Computed values

Calculations on RbAgRuCl6 [P312] with PBEsol+DMFT yield a largest lasting moment of a d shell in the paramagnet of 1.754 μB and a largest instantaneous moment of a d shell of 2.129 μB.
Calculations on the point defect Liᵢ (q = 0) in HfVBr₆ [P3̄1m] (24-atom supercell) with PBEsol+DMFT yield a largest lasting moment of a d shell in the paramagnet of 2.745 μB and a largest instantaneous moment of a d shell of 2.900 μB.
Calculations on Cr₂TiNbN₄ [Cm] with PBEsol+DMFT yield a largest lasting moment of a d shell in the paramagnet of 2.614 μB and a largest instantaneous moment of a d shell of 2.893 μB.
With PBEsol+DMFT, we obtain for RhAu2Zn3 [P4/mmm] a largest lasting moment of a d shell in the paramagnet of 0.035 μB, a largest instantaneous moment of a d shell of 1.036 μB and a mass enhancement of the quasiparticles of 1.036.
Calculations on CoMn [Pm3̄m] with PBEsol+DMFT yield a largest lasting moment of a d shell in the paramagnet of 3.236 μB and a largest instantaneous moment of a d shell of 3.469 μB.
Calculations on Ti6Si2BC [C2/m] (+2% biaxial strain in the (001) plane, other dimensions held) with PBEsol+DMFT yield a largest lasting moment of a d shell in the paramagnet of 0.133 μB, a largest instantaneous moment of a d shell of 1.601 μB and a mass enhancement of the quasiparticles of 1.155.
With PBEsol+DMFT, we obtain for Mn₂Pd₄InAs [R3̄m] a largest lasting moment of a d shell in the paramagnet of 4.034 μB and a largest instantaneous moment of a d shell of 4.109 μB.
Calculations on a (101̄0)-oriented surface of PdNi₅ [P3̄m1] (film 6.6 angstroms in thickness) with PBEsol+DMFT yield a largest lasting moment of a d shell in the paramagnet of 0.891 μB and a largest instantaneous moment of a d shell of 1.051 μB.
With PBEsol+DMFT, we obtain for β-divanadium nitride [P3̄1m] a largest lasting moment of a d shell in the paramagnet of 0.123 μB, a largest instantaneous moment of a d shell of 1.806 μB and a mass enhancement of the quasiparticles of 1.296.
With PBEsol+DMFT, we obtain for Nb₂CrIr₉ [P4/mmm] a largest lasting moment of a d shell in the paramagnet of 1.415 μB and a largest instantaneous moment of a d shell of 2.465 μB.
Calculations on HfNbSe2Te2 [P3m1] with PBEsol+DMFT yield a largest lasting moment of a d shell in the paramagnet of 0.270 μB, a largest instantaneous moment of a d shell of 1.765 μB and a mass enhancement of the quasiparticles of 1.170.
Calculations on BaNiS₂O₈ [R3̄] (lattice parameters set to BaNiSe₂O₈ values) with PBEsol+DMFT yield a largest lasting moment of a d shell in the paramagnet of 1.894 μB and a largest instantaneous moment of a d shell of 1.923 μB.
With PBEsol+DMFT, we obtain for Pt₂NbS₆ [C2/m] a largest lasting moment of a d shell in the paramagnet of 0.481 μB, a largest instantaneous moment of a d shell of 1.692 μB and a mass enhancement of the quasiparticles of 1.277.
Calculations on Gd2MnFe2 [Immm] (at 2.5 GPa) with PBEsol+DMFT yield a largest lasting moment of a d shell in the paramagnet of 0.702 μB, a largest instantaneous moment of a d shell of 2.183 μB and a mass enhancement of the quasiparticles of 1.743.
With PBEsol+DMFT, we obtain for Ni7CuN2 [P4/mmm] (on the lattice of Mn7CuN2) a largest lasting moment of a d shell in the paramagnet of 0.847 μB and a largest instantaneous moment of a d shell of 1.105 μB.
Calculations on HfTaFe4 [P-3m1] with PBEsol+DMFT yield a largest lasting moment of a d shell in the paramagnet of 0.836 μB and a largest instantaneous moment of a d shell of 1.999 μB.
Calculations on the (110) surface of ScNbCo2 [P4/mmm] (8.6 Å film) with PBEsol+DMFT yield a largest lasting moment of a d shell in the paramagnet of 0.356 μB, a largest instantaneous moment of a d shell of 1.781 μB and a mass enhancement of the quasiparticles of 1.407.
With PBEsol+DMFT, we obtain for a (100)-oriented surface of RuCoNi [C2/m] (film 10.5 angstroms in thickness) a largest lasting moment of a d shell in the paramagnet of 1.176 μB, a largest instantaneous moment of a d shell of 1.756 μB and a mass enhancement of the quasiparticles of 2.394.
Calculations on Co2PtNiCu4 [P3m1] with PBEsol+DMFT yield a largest lasting moment of a d shell in the paramagnet of 1.260 μB, a largest instantaneous moment of a d shell of 1.762 μB and a mass enhancement of the quasiparticles of 3.176.
With PBEsol+DMFT, we obtain for Ba₂HfNbO₆ [I4/mmm] a largest lasting moment of a d shell in the paramagnet of 0.392 μB and a largest instantaneous moment of a d shell of 1.478 μB.
Calculations on a (010) film of IrNiO4 (about 12 Å thick ({110} on the underlying tetragonal axes), with N for the outermost O) with PBEsol+DMFT yield a largest lasting moment of a d shell in the paramagnet of 1.357 μB and a largest instantaneous moment of a d shell of 1.624 μB.
Calculations on a (110)-oriented surface of Co₄Ni [I4/m] (film 7.7 angstroms in thickness) with PBEsol+DMFT yield a largest lasting moment of a d shell in the paramagnet of 1.596 μB, a largest instantaneous moment of a d shell of 1.865 μB and a mass enhancement of the quasiparticles of 3.730.
Calculations on Cs₂CrBr₆ [Fm3̄m] (ε_[110] = +3%, uniaxial) with PBEsol+DMFT yield a largest lasting moment of a d shell in the paramagnet of 3.142 μB and a largest instantaneous moment of a d shell of 3.379 μB.
With PBEsol+DMFT, we obtain for Rb₃NbSeTe₃ [R3m] a largest lasting moment of a d shell in the paramagnet of 0.075 μB and a largest instantaneous moment of a d shell of 1.695 μB.
With PBEsol+DMFT, we obtain for Cu2Sb-type manganese aluminum germanide [P4/nmm] ([100] axis strained by +1%, remaining dimensions unchanged) a largest lasting moment of a d shell in the paramagnet of 1.825 μB and a largest instantaneous moment of a d shell of 2.505 μB.
Calculations on Ti₂VS₃Se₃ [Cm] (lattice parameters set to Mo₂VS₃Se₃ values) with PBEsol+DMFT yield a largest lasting moment of a d shell in the paramagnet of 0.595 μB, a largest instantaneous moment of a d shell of 1.834 μB and a mass enhancement of the quasiparticles of 1.418.
With PBEsol+DMFT, we obtain for NbPt6Zn [P4/mmm] a largest lasting moment of a d shell in the paramagnet of 0.046 μB, a largest instantaneous moment of a d shell of 1.698 μB and a mass enhancement of the quasiparticles of 1.008.
With PBEsol+DMFT, we obtain for CrPbS₂ [R3̄m] a largest lasting moment of a d shell in the paramagnet of 3.005 μB and a largest instantaneous moment of a d shell of 3.243 μB.
Calculations on Co2CrS4 [P-42m] with PBEsol+DMFT yield a largest lasting moment of a d shell in the paramagnet of 0.776 μB, a largest instantaneous moment of a d shell of 1.925 μB and a mass enhancement of the quasiparticles of 1.867.
With PBEsol+DMFT, we obtain for Pd₂AuCoSn₄ [P3̄m1] a largest lasting moment of a d shell in the paramagnet of 0.314 μB, a largest instantaneous moment of a d shell of 1.404 μB and a mass enhancement of the quasiparticles of 1.244.
Calculations on Hf₃Ti₃CoSeS [P6̄] (+0.8% (0001) biaxial strain) with PBEsol+DMFT yield a largest lasting moment of a d shell in the paramagnet of 0.143 μB, a largest instantaneous moment of a d shell of 1.615 μB and a mass enhancement of the quasiparticles of 1.148.
With PBEsol+DMFT, we obtain for tetragonal molybdenum digermanide a largest lasting moment of a d shell in the paramagnet of 0.062 μB, a largest instantaneous moment of a d shell of 1.711 μB and a mass enhancement of the quasiparticles of 1.067.